Simulation summary

Crystal; Space group; Functional; Remark; Result
hexagonal ScNbN2; No. 194; r2SCAN meta-GGA; -; volume of the conventional unit cell (Z = 2) 86.40 Å³
rhombohedral CaLa2Ir; No. 166; r2SCAN meta-GGA; -; volume of the conventional unit cell (hexagonal axes, 12 atoms) 457.3 Å³
tetragonal SrPd4Sb2; No. 136; r2SCAN meta-GGA; -; "volume of the conventional unit cell 282.2 Å³; number of atoms in the cell 14"
orthorhombic In2Ga3P3TeSe2; No. 25; MS0; -; "volume of the conventional unit cell 279.3 Å³; number of atoms in the cell 11; volume per atom 25.39 Å³"
rhombohedral Ni4GeSi3; No. 146; MACE-MPA-0 (machine-learned potential); -; "volume of the conventional unit cell (hexagonal axes) 279.7 Å³; number of formula units Z 3; volume per atom 11.65 Å³"
β-K3AlF6; I4/m; BEEF-vdW; -; volume of the conventional unit cell (100 atoms) 1647 Å³
monoclinic TiMoNbC3; No. 5; GGA-PBEsol; doubtful: it relaxed to a cell whose proportions differ from the given one's by over 8%; volume of the conventional unit cell (12 atoms) 123.8 Å³
cubic ordered Sn0.375Si0.125Ge0.5; No. 215; DFT-LDA; -; "volume of the conventional unit cell 210.2 Å³; number of atoms in the cell 8"
orthorhombic ScZnSi; No. 62; r2SCAN meta-GGA; -; "volume of the conventional unit cell 197.9 Å³; number of atoms in the cell 12"
rhombohedral SnSb2Te4; No. 166; vdW-DF-cx; -; "volume of the conventional unit cell (hexagonal axes, 21 atoms) 666.8 Å³; volume per atom 31.75 Å³"
rhombohedral B2CN2; No. 160; r2SCAN meta-GGA; -; "volume of the conventional unit cell (hexagonal axes) 351.0 Å³; number of formula units Z 12; volume per atom 5.850 Å³"
cubic Cs2TaBr6; No. 225; r2SCAN meta-GGA; -; "volume of the conventional unit cell (Z = 4) 1275 Å³; volume per atom 35.43 Å³"
orthorhombic BiInO3; No. 33; r2SCAN meta-GGA; -; "volume of the conventional unit cell 283.0 Å³; number of formula units Z 4"
tetragonal Co4NiPtGa6; No. 139; HISS; -; "volume of the conventional unit cell (24 atoms) 286.0 Å³; volume per atom 11.92 Å³"
monoclinic MnSiO3; No. 14; r2SCAN+U+rVV10; -; "volume of the conventional unit cell (40 atoms) 452.0 Å³; volume per atom 11.30 Å³"
tetragonal SnCd4SeTe4; No. 139; r2SCAN meta-GGA; -; "volume of the conventional unit cell 558.1 Å³; number of atoms in the cell 20"
rhombohedral Al2BiSb; No. 166; r2SCAN+rVV10; -; volume of the conventional unit cell (hexagonal axes, Z = 3) 294.0 Å³
hexagonal Tb2Ni6GaAl9; No. 191; GGA-PBEsol; -; "volume of the conventional unit cell 269.6 Å³; number of formula units Z 1"
monoclinic InGa4AlNSb5; No. 8; GGA-PBEsol; -; volume of the conventional unit cell (Z = 2) 624.0 Å³
orthorhombic Zr5Rh2In4; No. 55; r2SCAN meta-GGA; -; volume of the conventional unit cell (Z = 2) 452.3 Å³
hexagonal CdTi4SnC2; No. 187; mBEEF; -; volume of the conventional unit cell (Z = 1) 117.7 Å³
B1 CaTe; -; GGA-PBEsol; -; volume of the conventional unit cell (Z = 4) 250.0 Å³
Tl2SnPbI6; P4/m; optB88-vdW; -; "volume of the conventional unit cell 466.5 Å³; number of formula units Z 1"
HgZrNSb; P3m1; PET-MAD-S 1.6 (machine-learned potential); doubtful: it relaxed to a cell whose proportions differ from the given one's by over 8%; volume of the conventional unit cell (Z = 1) 99.68 Å³
trigonal Nb4Ge3; No. 164; r2SCAN meta-GGA; -; "volume of the conventional unit cell 361.4 Å³; number of atoms in the cell 21"
Li2MnTe2; Ibam; r2SCAN+rVV10; -; volume of the conventional unit cell (Z = 4) 477.8 Å³
trigonal Pt4AgAu; No. 156; r2SCAN meta-GGA; -; volume of the conventional unit cell (Z = 1) 95.28 Å³
columbite-type MgNb2O6; -; HSE06 hybrid DFT; -; "volume of the conventional unit cell (Z = 4) 406.8 Å³; volume per atom 11.30 Å³"
rhombohedral ordered Cd0.875Zn0.125S0.875Se0.125; No. 160; SevenNet-l3i5 (machine-learned potential); -; volume of the conventional unit cell (hexagonal axes, 48 atoms) 1242 Å³
orthorhombic TiCuAl2; No. 44; GGA-PBE; -; "volume of the conventional unit cell (8 atoms) 120.7 Å³; volume per atom 15.09 Å³"
rhombohedral La4AsSe3; No. 166; r2SCAN meta-GGA; -; "volume of the conventional unit cell (hexagonal axes) 689.8 Å³; number of formula units Z 3; volume per atom 28.74 Å³"
tetragonal Sc4SiPS2; No. 119; r2SCAN meta-GGA; -; "volume of the conventional unit cell 299.3 Å³; number of atoms in the cell 16"